Calculated properties

Compound & Symmetry & System & Method & Result \\
\hline
Ir2Ni & C2/m & - & DFT (r2SCAN) & states at the Fermi level 1.23 per eV per atom \\
AuF3 & R-3c & - & DFT (r2SCAN) & electron effective mass 0.74 electron masses \\
MoNbSe3Te & Imm2 & - & optB88-vdW & density of states within about 0.4 eV of the Fermi level 0.499 states/eV per atom \\
Be3Hg2S4Se & R3m & - & DFT-PBEsol & lowest optical phonon at the zone centre (negative if imaginary) 10.05 cm⁻¹ \\
FrLiN2H4 & P6222 & - & DFT (r2SCAN) & computed least direct gap 2.43 eV; computed band gap with spin-orbit coupling 2.42 eV; computed least direct gap with spin-orbit coupling 2.42 eV \\
Al2ZnSr2 & C2/m & - & DFT (r2SCAN) & volume 27.6 Å³ per atom \\
TlNaCs2I4 & P2/m & - & r²SCAN+rVV10 & nearest neighbours (Na–I) 3.32 Å; nearest neighbours (Tl–I) 3.48 Å; nearest neighbours (Cs–I) 3.72 Å \\
ordered Mg0.25Cd0.75S & Pmn21 & (230) face & DFT (r2SCAN) & surface energy 0.49 J/m² \\